Calculated properties

Q: What does r2SCAN+U+rVV10 give for KCuMn2Br8 (potassium copper manganese bromide) [#147]?
A: The shortest Mn–Br distance is 2.44 Å, the shortest Cu–Br distance is 2.52 Å and the shortest K–Br distance is 3.63 Å.

Task: estimate the r2SCAN meta-GGA result for NaSr2YF8 [I-4m2].
Answer: shortest Y–F distance 2.30 Å, shortest Na–F distance 2.47 Å and shortest Sr–F distance 2.48 Å